First-principles data

* Ca₄Mg₃ (I4/mmm): DFT-r2SCAN unit-cell volume (Z = 2) 467.3 Å³
* Cs₂SiSe₃ (C2/m): r2SCAN+rVV10 volume of the unit cell (Z = 4) 868.1 Å³
* HfV2O (Cmmm): DFT-r2SCAN conventional cell volume 105.6 Å³, number of formula units Z 2
* Sb2SiS5 (C2): r2SCAN+rVV10 cell volume (Z = 2) 455.2 Å³